Compound	Space group	Theory	Result
Rb₃BS₃	P2₁/c	r²SCAN+rVV10	mean phonon frequency (Rb) 74 cm-1; mean phonon frequency (B) 619 cm-1; mean phonon frequency (S) 211 cm-1
Ru₂TiGe	Fm3̄m	r2SCAN	mean phonon frequency (Ru) 193 cm-1; mean phonon frequency (Ti) 259 cm-1; mean phonon frequency (Ge) 191 cm-1